Compound, Symmetry, Method, Remark, Magnetic moment [μB/formula unit]
Ni1 P8 W1, "P3̄1c, trigonal", DFT-r2SCAN, -, 0.00
Co3 Fe1 Mn4, "Im3̄m, cubic", DFT-r2SCAN, doubtful; another spin order may be lower, 15.01
iridium trioxide, "Cmcm, orthorhombic", r2SCAN+rVV10, the magnetic order is undecided, 0.00
Mo26 Sb1, "Im3̄m, cubic", DFT (LDA), -, 0.00